First-principles data

Cd3BeTe4 [No. 121], Be-site vacancy by DFT-HSE06 (remark: further charges may be stable) => (+2/0) transition level above the valence band 0.11 eV, (+2/0) transition level below the conduction band 1.96 eV
Ag2ScInS4 [No. 82] by DFT-r2SCAN (remark: signs depend on the cell's orientation) => piezoelectric coefficient d14 17.5 pC/N, piezoelectric coefficient d15 -0.7 pC/N, piezoelectric coefficient d31 -0.8 pC/N, piezoelectric coefficient d36 11.4 pC/N
Ni15PdGe4 [No. 123] by DFT-r2SCAN => formation energy -0.17 eV/atom
FeTi3N2 [P63/mmc], double counting: following, bands: pbesol, kelvin: 600 by PBEsol+DMFT at 600 K => smaller of the magnetic-ion shares of the valence and conduction band edge states in DMFT, taken as 0 when no gap exists or a wide band sets it 0.00 %
CsRb3Mg2Pb2 [No. 6] by DFT-r2SCAN => energy above the convex hull 3 meV per atom, cohesion energy 1.73 eV/atom, mass per unit volume 3.89 g/cc, formation energy with SOC -0.248 eV/atom
Rb3CaMg2F9 [No. 164] by DFT-r2SCAN => NN Mg–F separation 2.00 Å, NN Ca–F separation 2.23 Å, NN Rb–F separation 2.93 Å
TiCuAl [No. 63] by DFT-r2SCAN => elastic constant C11 233 GPa, elastic constant C12 115 GPa, elastic constant C13 60.9 GPa, elastic constant C22 175 GPa, elastic constant C23 121 GPa, elastic constant C33 214 GPa
CaAuIn [No. 187] by DFT-r2SCAN => visible light transmittance of a 10 nm film 38 %, width of the energy range where the principal components of Re ε differ in sign 0.00 eV, average interband ε₂ between 800 and 2500 nm 19
BaLa2CoS5(101) surface [No. 140], top layer a half layer of S, then La by DFT-r2SCAN => surface formation energy 0.79 J m-2
W3Ta [No. 166], lattice fixed to that of W3Fe by DFT-HSE06 => computed electronic band gap 0.00 eV
Sr2SnS5 [No. 18] by r²SCAN shifted to the HSE06 gap => refractive index along the a axis at 589 nm 2.56, n_b(589 nm) 2.59, n (E ∥ c, λ = 589 nm) 2.49
Y3Ir8In [No. 160] by DFT-r2SCAN => cell volume per atom 17.6 Å³ per atom